AlVO₄ (P2/c) was studied in r²SCAN, where its absolute value of eQV_zz/h at the vanadium nucleus equals 6.09 MHz and its highest nuclear quadrupole resonance frequency of vanadium equals 1.24 MHz.